DFT results

Q: What does DFT-r2SCAN give for SiSn (P6̄m2, No. 187)?
A: The formation enthalpy is 0.13 eV atom⁻¹.

Q: What does DFT-PBE give for PtTaZn (P6₃/mmc, No. 194)?
A: The formation enthalpy is -0.46 eV atom⁻¹.